The point defect Va_I⁰ (next to 3 In, 1 Rb and 2 Tl) in In₂TlRbI₄ (P2/m, monoclinic) (32-atom simulation cell) was studied in LDA, where its M_tot per cell equals 1 μ_B and its highest spin moment of any atom equals 0.263 μ_B.
The point defect Ga_Zn (6-fold site) in VZn₂O₄ (Imma, orthorhombic) (1-in-8 replacement) was studied in r2SCAN, where its M_tot per cell equals 5 μ_B and its highest spin moment of any atom equals 1.065 μ_B.
Within LDA, a neutral Ga vacancy in InGaAl4As6 (P3m1) (48-atom cell) (remark: doubtful: the moment doesn't fit the electron count, so bands are partly filled on this k-mesh) is found to have a M_tot per cell of 0.776 μ_B and a highest spin moment of any atom of 0.167 μ_B.
Pt substituting for Mo in La2MoO6 (I41/acd) (1 in 4) was studied in r²SCAN+rVV10, where its M_tot per cell equals 2 μ_B and its highest spin moment of any atom equals 0.570 μ_B.
The point defect Nᵢ⁰ in Mn₄GeS₈ (R3̄m, rhombohedral) (26-atom simulation cell) was studied in HSE06, where its M_tot per cell equals 27.02 μ_B and its highest spin moment of any atom equals 4.147 μ_B.
Within HSE06+D3(BJ), the point defect Va_W⁰ (site 1 of 2) in TaW₂VS₈ (P3m1, trigonal) (36-atom simulation cell) (remark: doubtful) is found to have a M_tot per cell of 5.724 μ_B.
Within r2SCAN, the point defect Baᵢ⁰ in BaHAt (P4/nmm, tetragonal) (24-atom simulation cell) is found to have a M_tot per cell of 2 μ_B.
The point defect Liᵢ⁰ in SnHfMg₄O₈ (F4̄3m, cubic) (28-atom simulation cell) was studied in PBEsol (remark: doubtful), where its M_tot per cell equals 0.109 μ_B and its highest spin moment of any atom equals 0.015 μ_B.